Computed values

Compound & Symmetry & Case & Method & Remark & net magnetic moment μ [μB per atom] \\
\hline
NaOsO3 & R-3 & - & r2SCAN+rVV10 & - & 0.00 \\
Rh2CeP2 & P4/nmm & - & r2SCAN & - & 0.00 \\
CaS2O7 & P21 & - & PBE & - & 0.00 \\
chromic anhydride & R3m & - & PBE & - & 0.00 \\
stannite-type CdCu2SiTe4 & - & - & HSE06 & - & 0.00 \\
Mn2FeO3F & Ima2 & - & r2SCAN+U+rVV10 & - & 0.00 \\
Zn2AlTaN4 & I-4 & - & r2SCAN & - & 0.00 \\
chromic arsenate & Cm & - & r2SCAN+U & the magnetic order is undecided & 0.17 \\
USr2N3Br & P21/c & - & r2SCAN & - & 0.00 \\
AuCs4SbCl10 & Cmmm & - & r2SCAN+rVV10 & - & 0.00 \\
ZnCa2Li & Pmma & - & r2SCAN & - & 0.00 \\
ScPt2BiO8 & C2/m & - & r2SCAN & - & 0.00 \\
RhU2C2 & I4/mmm & - & r2SCAN & - & 0.54 \\
BaRhSb & P-6m2 & - & r2SCAN & - & 0.12 \\
IrNbAs & Pnma & - & PBE & - & 0.00 \\
NaZnAs & Pca21 & - & r2SCAN & - & 0.00 \\
SnGaV6 & F4132 & - & PBE & - & 0.00 \\
AuPd2Te3Se3 & P31m & - & r2SCAN+rVV10 & - & 0.00 \\
Li7Lu3Ir2 & P4/mmm & - & r2SCAN & - & 0.00 \\
FeNiCl4 & C2/m & sheet, 2 layers & rev-vdW-DF2 & - & 1.00 \\
ruthenium monoboride & I41md & - & r2SCAN & - & 0.00 \\
GdKTe4 & P4/nbm & - & r2SCAN & - & 0.00 \\
Zn2(BO3)(OH) & P21 & - & r2SCAN & - & 0.00 \\
Al3RhNi2Zr3 & P-62m & - & r2SCAN & - & 0.00 \\
ScLiTe2 & R-3m & - & r2SCAN+rVV10 & - & 0.00 \\
Al3Fe4W & I4/mmm & - & r2SCAN & - & 0.00 \\
Mn2Se3 & P-3m1 & - & r2SCAN & - & 1.60 \\
BiTi6Sb & P-4m2 & - & PBE & - & 0.00 \\
MgCdZnP2 & P2/m & - & r2SCAN & - & 0.00 \\
LaNaTe2 & R-3m & - & r2SCAN & - & 0.00 \\
BiTbTe3 & Fddd & - & r2SCAN+rVV10 & 4f moments left out & 0.00 \\
Al2Lu3F15 & R-3c & - & r2SCAN & - & 0.00 \\